First-principles data

Fe2CuGe2 on β-Ga2O3(001) by r²SCAN with HSE06 band edges (remark: this method failed its lab check) → hole barrier height 3.06 eV
a-Al2O3 with a Sc metal gate by r²SCAN with HSE06 band edges (remark: a learned potential made the glass; doubtful) → hole barrier height 4.90 eV
GaN covered by a-Mg0.6Y0.4O1.2 by r²SCAN with hybrid band edges (remark: a learned potential made the glass) → hole barrier height 1.618 eV
a-ZrO2 with a Ga3Al metal gate by r²SCAN with HSE06 band edges (remark: a learned potential made the glass; doubtful) → hole barrier height 4.12 eV
a-ZrO2 with a Ru3Pd metal gate by r²SCAN with HSE06 band edges (remark: a learned potential made the glass; doubtful) → hole barrier height 3.374 eV
Pm-3m TmMg(110) on R-3m Bi2GeTe4(0001) by r²SCAN+rVV10 with HSE06 band edges (remark: this method failed a lab check: a barrier's change between two metals on one substrate; 4f levels left out) → hole barrier height 0.914 eV
a-HfO2 with a crystalline MoC metal gate by r²SCAN with HSE06 band edges (remark: a learned potential made the glass; doubtful) → hole barrier height 3.831 eV
a-ZrO2 with a crystalline HfTiN2 metal gate by r²SCAN with HSE06 band edges (remark: a learned potential made the glass; doubtful) → hole barrier height 4.373 eV
a-Al2O3 with a crystalline Rh3Ni metal gate, interfacial oxygen 7 nm⁻² by r²SCAN with HSE06 band edges (remark: a learned potential made the glass; doubtful) → hole barrier height 2.059 eV
PtZn on amorphous HfO2 by r²SCAN with HSE06 band edges (remark: a learned potential made the glass; doubtful) → hole barrier height 3.604 eV
a-SiO2 with a GaMg metal gate by r²SCAN with HSE06 band edges (remark: a learned potential made the glass; doubtful) → hole barrier height 5.58 eV
monolayer Bi2Te3 on Ru(11-20) by r²SCAN+rVV10 with HSE06 band edges (remark: the sheet didn't stay whole; this method failed a lab check: a barrier's change between two contacts, against spectra) → hole barrier height 1.26 eV
tetragonal Zr3Te(100) on a cubic MgO(100) substrate by r²SCAN+rVV10 with HSE06 band edges (remark: this method failed a lab check: a barrier's change between two metals on one substrate) → hole barrier height 4.93 eV
Si covered by a-Ti0.7Ga0.3O1.85 by r²SCAN with hybrid band edges (remark: a learned potential made the glass; this method failed its lab check) → hole barrier height 3.679 eV
4H-SiC covered by a-Al0.5Si0.5O1.27N0.32 by r²SCAN with hybrid band edges (remark: a learned potential made the glass) → hole barrier height 2.06 eV
a-Al2O3 with a crystalline Ru metal gate, interfacial oxygen 4.5 nm⁻² by r²SCAN with HSE06 band edges (remark: a learned potential made the glass; doubtful) → hole barrier height 3.091 eV
a-ZrO2 with a Ni3W metal gate by r²SCAN with HSE06 band edges (remark: a learned potential made the glass; doubtful) → hole barrier height 3.572 eV
a-Al2O3 with a crystalline W3Ta metal gate, interfacial oxygen 4.5 nm⁻² by r²SCAN with HSE06 band edges (remark: a learned potential made the glass; doubtful) → hole barrier height 3.707 eV
a-ZrO2 with a crystalline V3TiN4 metal gate by r²SCAN with HSE06 band edges (remark: a learned potential made the glass; doubtful) → hole barrier height 4.081 eV
1L-Bi2Se3/AuIn2(111) by r²SCAN+rVV10 with HSE06 band edges (remark: this method failed a lab check: a barrier's change between two contacts, against spectra) → hole barrier height 1.779 eV
crystalline Al3W on amorphous ZrO2 with 4.5 O/nm² between them by r²SCAN with HSE06 band edges (remark: a learned potential made the glass; doubtful) → hole barrier height 4.211 eV
a-ZrO2 with a crystalline Os3V metal gate, interfacial oxygen 7 nm⁻² by r²SCAN with HSE06 band edges (remark: a learned potential made the glass; doubtful) → hole barrier height 2.974 eV
4H-SiC covered by a-Al0.5Ta0.5O1.22N0.52 by r²SCAN with hybrid band edges (remark: a learned potential made the glass) → hole barrier height 1.48 eV
GaN covered by a-Hf0.8Zr0.2O2 by r²SCAN with hybrid band edges (remark: a learned potential made the glass) → hole barrier height 1.138 eV